DFT results

Hf2Mn3Ir (R-3m), spins parallel
functional: AM05
DOS near E_F (about ±0.2 eV): 1.208 states/eV per atom
near-E_F spin polarization: -2.49 %
maximum site-projected spin moment: 0.597 μ_B

bcc V, +1.5% uniaxial strain along [111]
functional: TASK
remark: doubtful: the average over energy may be far from the value at the Fermi level itself, and can even change the other way
DOS near E_F (about ±0.2 eV): 1.612 states/eV per atom

MnCoGa intermetallic (No. 107)
functional: HSE06
DOS near E_F (about ±0.2 eV): 0.223 states/eV per atom
near-E_F spin polarization: -5.69 %
maximum site-projected spin moment: 3.980 μ_B

Sc3NiZn2 (Cmmm), (100) surface, 11.6 Å film
functional: r2SCAN
DOS near E_F (about ±0.2 eV): 0.740 states/eV per atom

W₂TiS₆ (tungsten titanium sulfide) (No. 187)
functional: optB88-vdW
DOS near E_F (about ±0.2 eV): 0.186 states/eV per atom

CaAuSi (calcium gold silicide) (No. 129), on the lattice of CaRhSi
functional: PBEsol
DOS near E_F (about ±0.2 eV): 0.504 states/eV per atom
direction-averaged Drude plasma frequency: 3.442 eV
in-plane Drude plasma frequency: 3.833 eV
intraband plasma frequency ω_p (E ∥ c): 2.482 eV
direction-averaged ρλ: 17.55 10⁻¹⁶ Ω m²
ab-plane ρ × λ: 14.40 10⁻¹⁶ Ω m²

Ca₂YO₃ (calcium yttrium oxide) (No. 164)
functional: PBEsol
DOS near E_F (about ±0.2 eV): 0.170 states/eV per atom
G_H: 88.43 GPa
aggregate Young's modulus Y (VRH): 216.6 GPa
C11: 245.3 GPa
C12: 68.42 GPa
C13: 78.85 GPa

V₄MoAl intermetallic (No. 123), at 4 GPa
functional: LAK
DOS near E_F (about ±0.2 eV): 0.756 states/eV per atom